DFT results

Task: estimate the r²SCAN shifted to the HSE06 gap result for Na<sub>4</sub>BeH<sub>6</sub> (space group Cc).
Answer: onset of direct absorption at 1 per μm 5.52 eV, computed onset above band gap 0.13 eV, onset of direct absorption at 10 per μm 5.66 eV, direct absorption at 589 nm 0.00 per μm and efficiency of an ideal solar cell 0.5 μm thick by direct absorption 0.0 %

Task: estimate the r²SCAN shifted to the HSE06 gap + SOC result for fluorpyromorphite (Pb<sub>5</sub>(PO<sub>4</sub>)<sub>3</sub>F).
Answer: onset of direct absorption at 1 per μm 4.72 eV, computed onset above band gap 0.17 eV, onset of direct absorption at 10 per μm 5.01 eV, direct absorption at 589 nm 0.00 per μm and efficiency of an ideal solar cell 0.5 μm thick by direct absorption 0.0 %

Task: estimate the r²SCAN+rVV10 shifted to the HSE06 gap result for SrB<sub>2</sub>Cl<sub>8</sub> (space group C2/c).
Answer: onset of direct absorption at 1 per μm 7.07 eV, computed onset above band gap 0.07 eV, onset of direct absorption at 10 per μm 7.59 eV, direct absorption at 589 nm 0.00 per μm and efficiency of an ideal solar cell 0.5 μm thick by direct absorption 0.0 %

Task: estimate the r²SCAN shifted to the HSE06 gap + SOC result for C<sub>10</sub>H<sub>10</sub>Br<sub>4</sub>I<sub>2</sub>N<sub>2</sub>O<sub>2</sub>U (space group P-1).
Answer: onset of direct absorption at 1 per μm 3.27 eV, computed onset above band gap 0.08 eV, onset of direct absorption at 10 per μm 4.31 eV, direct absorption at 589 nm 0.00 per μm and efficiency of an ideal solar cell 0.5 μm thick by direct absorption 2.4 %

Task: estimate the r²SCAN+U shifted to the HSE06 gap result for SrNiF4 (space group I4/mcm).
Answer: onset of direct absorption at 1 per μm 5.13 eV, computed onset above band gap 0.19 eV, onset of direct absorption at 10 per μm 6.59 eV, direct absorption at 589 nm 0.00 per μm and efficiency of an ideal solar cell 0.5 μm thick by direct absorption 0.0 %

Q: What does r²SCAN+rVV10 shifted to the HSE06 gap give for C<sub>8</sub>H<sub>7</sub>CuF<sub>3</sub>N<sub>4</sub>O<sub>4</sub>S (space group Cc)?
A: The onset of direct absorption at 1 per μm is 4.45 eV, the computed onset above band gap is 0.00 eV, the onset of direct absorption at 10 per μm is 4.46 eV, the direct absorption at 589 nm is 0.00 per μm and the efficiency of an ideal solar cell 0.5 μm thick by direct absorption is 0.0 %.

Task: estimate the r²SCAN shifted to the HSE06 gap result for AmTi<sub>2</sub>O<sub>6</sub> (space group C2/m).
Answer: onset of direct absorption at 1 per μm 3.12 eV, computed onset above band gap 0.43 eV, onset of direct absorption at 10 per μm 4.13 eV, direct absorption at 589 nm 0.00 per μm and efficiency of an ideal solar cell 0.5 μm thick by direct absorption 3.9 %

Q: What does r²SCAN shifted to the HSE06 gap give for La<sub>6</sub>ZnGe<sub>2</sub>S<sub>14</sub> (space group P3)?
A: The onset of direct absorption at 1 per μm is 3.22 eV, the computed onset above band gap is 0.37 eV, the onset of direct absorption at 10 per μm is 3.50 eV, the direct absorption at 589 nm is 0.00 per μm and the efficiency of an ideal solar cell 0.5 μm thick by direct absorption is 2.9 %.

Task: estimate the r²SCAN shifted to the HSE06 gap result for La<sub>5</sub>Gd<sub>3</sub>O<sub>12</sub> (space group P1).
Answer: onset of direct absorption at 1 per μm 5.27 eV, computed onset above band gap 0.19 eV, onset of direct absorption at 10 per μm 5.77 eV, direct absorption at 589 nm 0.00 per μm and efficiency of an ideal solar cell 0.5 μm thick by direct absorption 0.0 %

Task: estimate the r²SCAN+rVV10 shifted to the HSE06 gap result for K<sub>2</sub>ZnCl<sub>4</sub> (space group Pna2<sub>1</sub>).
Answer: onset of direct absorption at 1 per μm 6.04 eV, computed onset above band gap 0.08 eV, onset of direct absorption at 10 per μm 6.78 eV, direct absorption at 589 nm 0.00 per μm and efficiency of an ideal solar cell 0.5 μm thick by direct absorption 0.0 %

Task: estimate the r²SCAN shifted to the HSE06 gap result for stenonite (Sr<sub>2</sub>Al(CO<sub>3</sub>)F<sub>5</sub>).
Answer: onset of direct absorption at 1 per μm 7.95 eV, computed onset above band gap 0.37 eV, onset of direct absorption at 10 per μm 8.84 eV, direct absorption at 589 nm 0.00 per μm and efficiency of an ideal solar cell 0.5 μm thick by direct absorption 0.0 %

Task: estimate the r²SCAN shifted to the HSE06 gap result for Sr<sub>3</sub>ZrSi<sub>2</sub>O<sub>9</sub> (space group P2<sub>1</sub>/c).
Answer: onset of direct absorption at 1 per μm 6.42 eV, computed onset above band gap 0.20 eV, onset of direct absorption at 10 per μm 6.83 eV, direct absorption at 589 nm 0.00 per μm and efficiency of an ideal solar cell 0.5 μm thick by direct absorption 0.0 %

Task: estimate the r²SCAN shifted to the HSE06 gap result for Li2BaGeSeS3 (space group Cm).
Answer: onset of direct absorption at 1 per μm 4.00 eV, computed onset above band gap 1.05 eV, onset of direct absorption at 10 per μm 4.38 eV, direct absorption at 589 nm 0.00 per μm and efficiency of an ideal solar cell 0.5 μm thick by direct absorption 0.4 %

Q: What does r²SCAN+U shifted to the HSE06 gap give for V<sub>4</sub>O<sub>7</sub>F<sub>5</sub> (space group P1)?
A: The onset of direct absorption at 1 per μm is 3.00 eV, the computed onset above band gap is 0.18 eV, the onset of direct absorption at 10 per μm is 3.12 eV, the direct absorption at 589 nm is 0.00 per μm and the efficiency of an ideal solar cell 0.5 μm thick by direct absorption is 4.6 %.

Q: What does r²SCAN shifted to the HSE06 gap give for CsAlSnF<sub>6</sub> (space group Cm)?
A: The onset of direct absorption at 1 per μm is 6.29 eV, the computed onset above band gap is 0.57 eV, the onset of direct absorption at 10 per μm is 6.34 eV, the direct absorption at 589 nm is 0.00 per μm and the efficiency of an ideal solar cell 0.5 μm thick by direct absorption is 0.0 %.

Task: estimate the r²SCAN shifted to the HSE06 gap result for wurtzite LiCl.
Answer: onset of direct absorption at 1 per μm 7.40 eV, computed onset above band gap 0.05 eV, onset of direct absorption at 10 per μm 7.91 eV, direct absorption at 589 nm 0.00 per μm and efficiency of an ideal solar cell 0.5 μm thick by direct absorption 0.0 %

Q: What does r²SCAN+U shifted to the HSE06 gap give for Li<sub>2</sub>USnCl<sub>8</sub> (space group P-1)?
A: The onset of direct absorption at 1 per μm is 3.20 eV, the computed onset above band gap is 0.48 eV, the onset of direct absorption at 10 per μm is 4.95 eV, the direct absorption at 589 nm is 0.00 per μm and the efficiency of an ideal solar cell 0.5 μm thick by direct absorption is 3.6 %.

Q: What does r²SCAN shifted to the HSE06 gap give for K<sub>2</sub>Cu<sub>3</sub>Zn(PO<sub>4</sub>)<sub>3</sub>F (space group P2<sub>1</sub>/m)?
A: The onset of direct absorption at 1 per μm is 4.07 eV, the computed onset above band gap is 0.03 eV, the onset of direct absorption at 10 per μm is 4.17 eV, the direct absorption at 589 nm is 0.00 per μm and the efficiency of an ideal solar cell 0.5 μm thick by direct absorption is 0.0 %.

Task: estimate the r²SCAN shifted to the HSE06 gap result for RbPuNbO<sub>6</sub> (space group C2).
Answer: onset of direct absorption at 1 per μm 3.31 eV, computed onset above band gap 0.05 eV, onset of direct absorption at 10 per μm 4.30 eV, direct absorption at 589 nm 0.00 per μm and efficiency of an ideal solar cell 0.5 μm thick by direct absorption 1.6 %

Q: What does r²SCAN+U shifted to the HSE06 gap give for MgMn2O4 (space group I41/a)?
A: The onset of direct absorption at 1 per μm is 2.91 eV, the computed onset above band gap is 0.15 eV, the onset of direct absorption at 10 per μm is 3.20 eV, the direct absorption at 589 nm is 0.00 per μm and the efficiency of an ideal solar cell 0.5 μm thick by direct absorption is 5.3 %.

Task: estimate the r²SCAN+rVV10 shifted to the HSE06 gap result for Li<sub>2</sub>ScGaBr<sub>6</sub> (space group R3).
Answer: onset of direct absorption at 1 per μm 3.34 eV, computed onset above band gap 0.11 eV, onset of direct absorption at 10 per μm 3.36 eV, direct absorption at 589 nm 0.00 per μm and efficiency of an ideal solar cell 0.5 μm thick by direct absorption 1.9 %

Q: What does r²SCAN+rVV10 shifted to the HSE06 gap give for Cm<sub>2</sub>SeCl<sub>4</sub> (space group C2/c)?
A: The onset of direct absorption at 1 per μm is 4.27 eV, the computed onset above band gap is 0.10 eV, the onset of direct absorption at 10 per μm is 4.41 eV, the direct absorption at 589 nm is 0.00 per μm and the efficiency of an ideal solar cell 0.5 μm thick by direct absorption is 0.0 %.

Q: What does r²SCAN+rVV10 shifted to the HSE06 gap give for Tl<sub>2</sub>CaMgCl<sub>6</sub> (space group C2/m)?
A: The onset of direct absorption at 1 per μm is 5.12 eV, the computed onset above band gap is 0.10 eV, the onset of direct absorption at 10 per μm is 5.66 eV, the direct absorption at 589 nm is 0.00 per μm and the efficiency of an ideal solar cell 0.5 μm thick by direct absorption is 0.0 %.

Task: estimate the r²SCAN+U shifted to the HSE06 gap result for AgFe(SeO<sub>3</sub>)<sub>2</sub> (space group Pna2<sub>1</sub>).
Answer: onset of direct absorption at 1 per μm 3.10 eV, computed onset above band gap 0.02 eV, onset of direct absorption at 10 per μm 3.75 eV, direct absorption at 589 nm 0.00 per μm and efficiency of an ideal solar cell 0.5 μm thick by direct absorption 3.4 %